Compound; Space group; Case; Theory; Remark; me* [mₑ]; observed
Ce3FeInS7; P63; -; r2SCAN; -; 7.30; -
guanajuatite (Bi2Se3); -; +1.5% shear strain between [010] and [001]; PBEsol; -; 0.19; unstrained Bi2Se3 (trigonal, R-3m): electron mass = 0.15 m_e (density-of-states)
TeSeO; P21/m, no. 11; -; r2SCAN+rVV10; -; 0.26; -
C12H16NiO2Se8; P-1, no. 2; -; rVV10; doubtful: the gap is so narrow that the bands may be inverted; 1.57; -
RbC2N7O6; P-1; -; r2SCAN; -; 17.00; -
K2PdTe3O12; R-3m, no. 166; -; r2SCAN; -; 1.40; -
K2Zn(SeO3)2; R-3m; -; r2SCAN; -; 0.83; -
KBeInF6; P21/m, no. 11; -; r2SCAN; -; 0.75; -